Calculated properties

Within r2SCAN, AuKN4O12 [P21/c] is found to have a mean Bader charge on potassium atoms of 0.91 e, a mean Bader charge on gold atoms of 1.32 e, a mean Bader charge on nitrogen atoms of 0.90 e and a mean Bader charge on oxygen atoms of -0.49 e.
The Va_Pb defect in O6PbTi2 [C2/m] was studied in r2SCAN with HSE06 band edges (remark: further charges may be stable), where its number of singly occupied orbitals in the +4 charge state equals 0.00, its number of singly occupied orbitals in the +3 charge state equals 1, its number of singly occupied orbitals in the 0 charge state equals 2 and its number of singly occupied orbitals in the -4 charge state equals 0.00.
Interstitial H in UO2Cl2 [Pnma] (in equilibrium with the phases into which the crystal would decompose) was studied in r2SCAN with HSE06 band edges, where its energy of formation for net charge +1 with the electron chemical potential at the VBM equals -1.46 eV and its energy of formation for net charge 0 with the electron chemical potential at the VBM equals 0.17 eV.
The Va_O⁰ defect in MgO4Ru [I41md] was studied in r2SCAN, where its change in total cell magnetization due to one vacancy equals 1.98 μB.
Within PBEsol, Mg2Cd2TeS3 [Pm] (remark: doubtful: it relaxed to a cell whose proportions differ from the given one's by over 8%) is found to have a polycrystalline longitudinal elastic wave velocity vl of 3.474 km/s, a transverse acoustic velocity vT in polycrystalline form of 1.787 km/s and a ΘD (elastic) of 199.6 K.
Within r2SCAN, MgZrZn [P4/nmm] (+2.4% biaxial strain in the (001) plane) is found to have a lattice strain perpendicular to the (001) planes of -4.216 %.
Within PBEsol, the Rh_Pd⁰ defect in Fe4Pd4Rh [I4/mmm] (27 atoms per supercell, pure elements as reference) is found to have a formation energy of 0.14 eV.
AgNiPt6 [P4/mmm] was studied in r2SCAN, where its density ρ equals 18.5 g/cm^3.
Within r2SCAN+rVV10 with HSE06 band edges, Fdd2 TiP2S6(100) on P4/nmm BiOF(001) is found to have a valence-band edge of TiP2S6 above that of BiOF of 0.34 eV.
PbGeO4 [Pnc2] was studied in r2SCAN, where its V/N equals 11.4 Å3/atom.
ZrNi4Ga3 [R-3m] was studied in r2SCAN, where its imaginary dielectric function ε2 (interband only) at 0.5 eV equals 114, its imaginary dielectric function ε2 (interband only) at 0.75 eV equals 47, its imaginary dielectric function ε2 (interband only) at 1 eV equals 32, its imaginary dielectric function ε2 (interband only) at 1.25 eV equals 18, its imaginary dielectric function ε2 (interband only) at 1.5 eV equals 13 and its imaginary dielectric function ε2 (interband only) at 2 eV equals 15.
Within r2SCAN+rVV10 with HSE06 band edges, a Ca(111)/Li3PO4(110) stack is found to have an electron barrier height of 2.44 eV.